First-principles data

Calculations on Ca2PdN (calcium palladium nitride) (space group Cmcm) with r²SCAN yield a states at the Fermi level per eV per atom of its element (Ca 3d) of 0.065, a states at the Fermi level per eV per atom of its element (Pd 4d) of 0.24 and a states at the Fermi level per eV per atom of its element (N 2p) of 0.094.
Calculations on ordered ZnSe0.875S0.125 (space group F-43m) with r²SCAN yield an elastic constant (C11) of 91.8 GPa, an elastic constant (C12) of 53.9 GPa and an elastic constant (C44) of 42.3 GPa.
With r²SCAN, we obtain for Ta4BC2 (space group Cmcm) a reflectance (450 nm) of 48 %, a reflectance (550 nm) of 55 %, a reflectance (633 nm) of 59 % and a reflectance (650 nm) of 59 %.
With r²SCAN, we obtain for Ir3Ge4 (iridium germanide) (space group C2/m) a bulk modulus of 146 GPa.
With HSE, we obtain for Ge on Zr's site next to Sc on Zr's site in monoclinic ZrO2 (space group P21/c) a binding energy (positive if they attract) (Fermi level at mid-gap) of 0.10 eV, a binding energy (positive if they attract) (Fermi level at the conduction band's bottom) of -0.19 eV and a binding energy (positive if they attract) (between neutral defects) of 0.47 eV.
Calculations on Y4SiPSe2 (space group P2/m) with r²SCAN yield a shear modulus of 53.6 GPa, a Young's modulus of 131 GPa, a Poisson ratio of 0.22, a density of 4.92 g/cm³, a hydrostatic bulk modulus of 78.8 GPa and a universal anisotropy index of 0.50.
Calculations on Tl4PbCl6 (thallium lead chloride) (space group R-3c) with r²SCAN+rVV10 yield an energy above hull of 36 meV/atom, a cohesive energy of 3.11 eV/atom, a density of 6.12 g/cm³ and a formation energy with spin-orbit coupling of -1.158 eV/atom.
With r²SCAN+rVV10, we obtain for C6H7ClIN (space group Pca21) a calculated band gap of 3.87 eV.